First-principles data

Task: estimate the r²SCAN+rVV10 result for a-Se62As31Ge7 (remark: a learned potential made the glass).
Answer: electronic dielectric constant 7.53 and static dielectric constant 10.6

Q: What does r²SCAN+rVV10 give for a-Al2O3-SiO2 (33.3 mol% SiO2, balance Al2O3) (remark: a learned potential made the glass)?
A: The electronic dielectric constant is 2.71 and the static dielectric constant is 7.71.